{"formula": "potassium copper gold oxide K₂CuAuO₄", "sg": "Amm2", "xc": "MACE-MPA-0+D3(BJ) (machine-learned potential)", "lowest zone-center optical phonon frequency (negative if imaginary) [cm⁻¹]": 77.99}
{"formula": "Ca2LaAg4", "sg": "Immm", "xc": "r2SCAN", "imaginary part of the dielectric constant due to interband transitions at 3 eV": 3.6, "imaginary part of the dielectric constant due to interband transitions at 5 eV": 4.4}